Simulation summary

Crystal & Space group & Theory & Result \\
\hline
L21 TiFe2Sb & - & PBE & conventional cell volume 222.6 Å³; number of formula units Z 4 \\
ZnLaGe & P6_3/mmc & rev-vdW-DF2 & cell volume 140.6 Å³; number of formula units Z 2 \\
K2Te4O9 & P2_1/c & r2SCAN & volume of the unit cell (Z = 4) 1042 Å³; volume per atom 17.36 Å³ \\
Ga2PdY & R-3m & MACE-MPA-0 (machine-learned potential) & volume of the conventional unit cell (hexagonal axes) 237.1 Å³; number of formula units Z 3 \\